First-principles data

monoclinic CaB3O3(OH)5·4H2O in P2_1/c, no. 14 was studied in PBE0, where its a-axis lattice constant equals 8.401 Å, its unit-cell parameter b equals 12.188 Å, its lattice parameter c equals 10.641 Å and its β equals 113.99 deg.
Within DFT (r2SCAN), cubic intermetallic LaMgIn2 in Fm-3m, no. 225 is found to have an unscreened Drude ħω_p of 5.67 eV, a lowest plasmon energy of 11.49 eV, a −ε_1/ε_2 at 633 nm of 0.60, a solar absorptance of an opaque sample of 31 %, a visible transmittance T_vis at a film thickness of 10 nm of 26 % and an average interband ε₂ between 800 and 2500 nm of 36.
Within r2SCAN+rVV10 with HSE06 band edges, monolayer PtS2 stacked on monolayer PtTeSe (remark: this method failed a lab check: barrier for holes) is found to have a VBM of the bottom layer relative to the top layer of 1.250 eV.
Within DFT (r2SCAN), BaRuGe2 in P21/m is found to have an ε_2 at 0.5 eV excluding the intraband (Drude) term of 60, an ε_2 at 0.75 eV excluding the intraband (Drude) term of 38, an ε_2 at 1 eV excluding the intraband (Drude) term of 26, an ε_2 at 1.25 eV excluding the intraband (Drude) term of 20, an ε_2 at 1.5 eV excluding the intraband (Drude) term of 19 and an ε_2 at 2 eV excluding the intraband (Drude) term of 17.
monoclinic Ca4HoO(BO3)3 in Cm, no. 8 was studied in DFT (r2SCAN), where its average QTAIM charge of Ca equals 1.61 e, its average QTAIM charge of Ho equals 2.23 e, its average QTAIM charge of B equals 2.40 e and its average QTAIM charge of O equals -1.59 e.
Within DFT (r2SCAN), monoclinic intermetallic MgPd5 in C2/m, no. 12 is found to have a nearest-neighbour Mg–Pd distance of 2.76 Å and a NN Pd–Pd separation of 2.76 Å.
Within WC, orthorhombic PtBiSe (platinum bismuth selenide) in Pmn2_1, no. 31 (remark: doubtful: it includes the strain energy of another functional's geometry) is found to have a formation energy from the elements of -0.26 eV per atom.
hexagonal PuRu3B2 (plutonium ruthenium boride) in P6/mmm, no. 191 was studied in DFT (PBEsol), where its stiffness matrix element C13 equals 161.8 GPa, its stiffness matrix element C33 equals 429.5 GPa, its stiffness matrix element C44 equals 132.4 GPa, its largest single-site spin moment (m_max) equals 4.487 μB, its Voigt-Reuss-Hill Poisson ratio ν_VRH equals 0.285 and its speed of sound (longitudinal, polycrystalline) equals 5.788 km/s.
Within r2SCAN+rVV10 with HSE06 band edges, a sulfur vacancy (V_S) in rhombohedral MgCd4S5 (magnesium cadmium sulfide) in R3m, no. 160 (3a site at x = 0, y = 0, z = 0.15, growth conditions giving the lowest defect formation energy) is found to have a defect formation energy at the valence band maximum (q = +2) of -0.89 eV, a defect formation energy at the valence band maximum (q = +1) of 0.62 eV, a defect formation energy at the valence band maximum (q = 0) of 1.17 eV, a defect formation energy at the valence band maximum (q = -1) of 3.67 eV and a defect formation energy at the valence band maximum (q = -2) of 6.39 eV.
Within r2SCAN+U, monoclinic Na8Fe2O7 (sodium iron oxide) in P2_1/c, no. 14 is found to have a largest magnetic moment from the spin density integrated over an atomic sphere of 3.71 μB and an energy difference E_non-AM − E_AM between the most stable non-altermagnetic and altermagnetic orders of -1.0 meV per magnetic atom.
Within DFT (r2SCAN), tetragonal Ca2TeF2 in I4/mmm, no. 139 is found to have an isochoric specific heat capacity (298 K) of 0.465 J/(g K).
Within DFT (r2SCAN), hexagonal intermetallic Hf3Zr3MnBi2 in P-62m, no. 189 is found to have a nearest-neighbour Zr–Mn distance of 2.66 Å, a nearest-neighbour Hf–Mn distance of 3.04 Å and a nearest-neighbour Zr–Bi distance of 3.05 Å.